Computed values

| Crystal | Symmetry | Method | Result |
|---|---|---|---|
| AgGeLiO3 | No. 62 | r2SCAN | energy above the convex hull 61 meV atom⁻¹; cohesive energy (E_coh) 4.31 eV/atom; ρ 6.01 g/cm^3 |
| ScSe3Y | No. 63 | r2SCAN | energy above the convex hull 23 meV atom⁻¹; cohesive energy (E_coh) 5.21 eV/atom; ρ 5.20 g/cm^3 |
| AgBr2C4O2 | No. 14 | r2SCAN+rVV10 | energy above the convex hull 336 meV atom⁻¹; cohesive energy (E_coh) 4.97 eV/atom; ρ 3.94 g/cm^3 |
| SbTeAt | C2/m | r2SCAN+rVV10 | energy above the convex hull 0.0 meV atom⁻¹; ρ 6.89 g/cm^3; ΔEf with SOC -0.163 eV/atom |
| CsLuPo2 | No. 166 | r2SCAN+rVV10 | energy above the convex hull 0.0 meV atom⁻¹; cohesive energy (E_coh) 3.86 eV/atom; ρ 7.52 g/cm^3; ΔEf with SOC -1.192 eV/atom |
| Br2Cl2PdTl2 | No. 65 | r2SCAN+rVV10 | energy above the convex hull 10 meV atom⁻¹; cohesive energy (E_coh) 2.97 eV/atom; ρ 5.68 g/cm^3; ΔEf with SOC -0.815 eV/atom |
| NaCaLuH6 | P-6 | r2SCAN | energy above the convex hull 0.0 meV atom⁻¹; cohesive energy (E_coh) 3.00 eV/atom; ρ 4.19 g/cm^3 |
| C10H5F5Fe | P21/m | r2SCAN+rVV10 | energy above the convex hull 483 meV atom⁻¹; cohesive energy (E_coh) 5.06 eV/atom; ρ 2.13 g/cm^3 |